First-principles data

Formula & Symmetry & Method & Remark & Result \\
\hline
nickel palladium oxide NiPd3O4 & #69 & SCAN+rVV10 & doubtful: it includes the strain energy of another functional's geometry & enthalpy of mixing ΔH_mix from the P42/mmc end members PdO and NiO 13.66 meV/atom \\
C12H8O2 & #14 & r²SCAN+rVV10 shifted to the HSE06 gap & - & static index of refraction (electronic only) 2.49; optical dielectric constant 6.18; double refraction at long wavelengths 1.705; birefringence value (Δn) at λ = 589 nm 5.784; photon energy at which the direct absorption coefficient reaches 1 μm⁻¹ 1.85 eV \\
Sr3Al2Ge4 & C2/m & HSE06+SOC & - & intrinsic conductivity per unit relaxation time (σ/τ) at room temperature 3.1 ×10¹⁸ per Ω m s; intrinsic conductivity per unit relaxation time (σ/τ) at T = 600 K 5.2 ×10¹⁸ per Ω m s; intrinsic conductivity per unit relaxation time (σ/τ) at T = 900 K 8.1 ×10¹⁸ per Ω m s \\
Fe1 O4 Sb2 & #135 & r²SCAN+U & - & electron mass m* in the basal (ab) plane 3.6 m₀; me* along c 0.50 m₀ \\